First-principles data

With r²SCAN, we obtain for TiPd2Bi in P4/mmm an energy above the hull (EAH) of 77 meV atom⁻¹, a cohesive energy (E_coh) of 4.20 eV per atom, a DOS at E_F of 0.55 per eV per atom, a Sommerfeld constant without mass enhancement of 5.20 mJ/(mol K²), a ρ_calc of 10.63 g/cm^3 and a spin-orbit-corrected formation energy per atom of -0.375 eV per atom.